Compound & Space group & Method & Result \\
\hline
Cs2ThCl6 & P-3m1 & r2SCAN+rVV10 & mean Bader basin volume (Cs) 37.6 Å³; mean Bader basin volume (Th) 19.9 Å³; mean Bader basin volume (Cl) 33.2 Å³ \\
tetragonal MoPd$_4$Pt$_5$ & No. 123 & DFT-r2SCAN & mean Bader basin volume (Mo) 12.4 Å³; mean Bader basin volume (Pd) 14.1 Å³; mean Bader basin volume (Pt) 16.4 Å³ \\
In3HfI7 & Cm & r2SCAN+rVV10 & mean Bader basin volume (In) 32.1 Å³; mean Bader basin volume (Hf) 14.2 Å³; mean Bader basin volume (I) 48.2 Å³ \\
triclinic (HBr)$_2$(Se$_2$Br$_2$) & No. 1 & r2SCAN+rVV10 & mean Bader basin volume (H) 5.2 Å³; mean Bader basin volume (Se) 27.0 Å³; mean Bader basin volume (Br) 37.6 Å³ \\
tetragonal LaMg$_2$In$_2$ & No. 129 & DFT-r2SCAN & mean Bader basin volume (La) 27.8 Å³; mean Bader basin volume (Mg) 8.5 Å³; mean Bader basin volume (In) 43.5 Å³ \\
cubic TaNiIrZn & No. 216 & DFT-r2SCAN & mean Bader basin volume (Ta) 12.7 Å³; mean Bader basin volume (Ni) 12.4 Å³; mean Bader basin volume (Ir) 20.3 Å³; mean Bader basin volume (Zn) 11.0 Å³ \\
tetragonal GdNi$_2$As$_2$ & No. 139 & DFT-r2SCAN & mean Bader basin volume (Gd) 17.1 Å³; mean Bader basin volume (Ni) 12.6 Å³; mean Bader basin volume (As) 19.0 Å³ \\
Pb2UF8 & I4/mmm & r2SCAN+U & mean Bader basin volume (Pb) 21.4 Å³; mean Bader basin volume (U) 16.2 Å³; mean Bader basin volume (F) 15.5 Å³ \\
CaCu5-type SrCu$_5$ & - & DFT-r2SCAN & mean Bader basin volume (Sr) 17.5 Å³; mean Bader basin volume (Cu) 15.3 Å³ \\
monoclinic RbLuAs$_2$S$_7$ & No. 5 & r2SCAN+rVV10 & mean Bader basin volume (Rb) 30.2 Å³; mean Bader basin volume (Lu) 13.9 Å³; mean Bader basin volume (As) 14.3 Å³; mean Bader basin volume (S) 31.8 Å³ \\
C10H14O2 & P21 & r2SCAN+rVV10 & mean Bader basin volume (C) 9.7 Å³; mean Bader basin volume (H) 6.2 Å³; mean Bader basin volume (O) 15.9 Å³ \\
rhombohedral Sc$_4$IrZnGa$_2$ & No. 166 & DFT-r2SCAN & mean Bader basin volume (Sc) 11.3 Å³; mean Bader basin volume (Ir) 29.6 Å³; mean Bader basin volume (Zn) 22.0 Å³; mean Bader basin volume (Ga) 23.5 Å³ \\
Sc5Ag & Cm & DFT-r2SCAN & mean Bader basin volume (Sc) 20.2 Å³; mean Bader basin volume (Ag) 34.6 Å³ \\
monoclinic RbTlHgTe$_2$ & No. 13 & r2SCAN+rVV10 & mean Bader basin volume (Rb) 31.3 Å³; mean Bader basin volume (Tl) 32.7 Å³; mean Bader basin volume (Hg) 28.6 Å³; mean Bader basin volume (Te) 48.8 Å³ \\
orthorhombic ScNiZn & No. 62 & DFT-r2SCAN & mean Bader basin volume (Sc) 11.2 Å³; mean Bader basin volume (Ni) 18.4 Å³; mean Bader basin volume (Zn) 16.2 Å³ \\
monoclinic Y$_3$RhTe & No. 11 & r2SCAN+rVV10 & mean Bader basin volume (Y) 19.6 Å³; mean Bader basin volume (Rh) 39.3 Å³; mean Bader basin volume (Te) 45.6 Å³ \\